First-principles data

Q: What does r²SCAN+rVV10 give for orthorhombic BiInTe (space group No. 62)?
A: The energy of a vacancy of Te in a face is 1.54 eV.